We ran strained cells' stresses (r2SCAN) on monoclinic BaSe2S (P21, #4) (temperature: 300, bands: hse06, carriers: holes, doping: 19) and found that its longitudinal modulus used as AMSET input is 65 GPa.
We ran strained cells' stresses (r2SCAN) on tetragonal Hf4Zr6Co9AuSn2Bi8 (P-4, #81) (temperature: 900, bands: hse06, carriers: electrons, doping: 19) and found that its longitudinal modulus used as AMSET input is 222 GPa.
We ran strained cells' stresses (r2SCAN+rVV10) on rhombohedral HgIn2Te4 (R3, #146) (temperature: 600, bands: hse06, carriers: holes, doping: 19) and found that its longitudinal modulus used as AMSET input is 38 GPa.
We ran strained cells' stresses (r2SCAN+rVV10) on orthorhombic KGaSb4 (Pnma, #62) and found that its longitudinal modulus used as AMSET input is 51 GPa.
We ran strained cells' stresses (r2SCAN) on Sc4Al4O11 (P1) and found that its longitudinal modulus used as AMSET input is 370 GPa.
We ran strained cells' stresses (r2SCAN) on tetragonal CdBeTe2 (I-42d, #122) and found that its longitudinal modulus used as AMSET input is 81 GPa.